DFT results

DFT-r2SCAN gives ZrTi2Rh3 in P4/mmm a spectral width of the indefinite-permittivity range of 0.00 eV and a mean imaginary dielectric constant ε₂ due to interband transitions at wavelengths of 800 to 2500 nm of 44.
DFT-r2SCAN gives rhombohedral copper iron sulfide (Cu<sub>3</sub>FeS<sub>8</sub>) in R-3 a stiffness matrix element C<sub>15</sub> of -3.3 GPa.
DFT-r2SCAN gives monoclinic dicesium potassium hexacyanoferrate(III) (Cs<sub>2</sub>KFe(CN)<sub>6</sub>) in P2<sub>1</sub>/c a F<sub>vib</sub> including zero-point energy at 50 K of 88 meV per atom, a F<sub>vib</sub> including zero-point energy at 100 K of 84 meV per atom, a F<sub>vib</sub> including zero-point energy at 200 K of 66 meV per atom, a F<sub>vib</sub> including zero-point energy at 298 K of 41 meV per atom, a F<sub>vib</sub> including zero-point energy at 600 K of -72 meV per atom and a F<sub>vib</sub> including zero-point energy at 1000 K of -273 meV per atom.
DFT-r2SCAN gives the (001) surface plane of monoclinic nickel diphosphide (P termination above Ni, from the bulk band edges) a VBM depth below vacuum of 5.45 eV.